DFT results

Q: What does LDA give for a two-dimensional (2D) nanosheet of ZnSnO3 (bilayer, one layer rotated by 180°, O over deeper-lying O)?
A: The binding energy of the two layers is 0.446 J/m².

Task: estimate the rev-vdW-DF2 result for a sheet of PbAt2 (two layers, parallel, At over Pb).
Answer: binding energy of the two layers 0.194 J/m²